DFT results

We ran r2SCAN, Reuss's bound at 300 K on orthorhombic MnAl₂Ge in Cmcm, no. 63 and found that its Reuss bulk modulus at 300 K by r2SCAN is 84.6 GPa.